Computed values

Q: What does r2SCAN meta-GGA give for Y2CoO4 (Cmce)?
A: The net moment is 0.00 μB/formula unit.